DFT (PBE) predicts that Ag₅Sr (space group P6/mmm, #191) has a volume of the unit cell of 134.0 Å³, a number of atoms in the cell of 6 and a volume per atom of 22.33 Å³.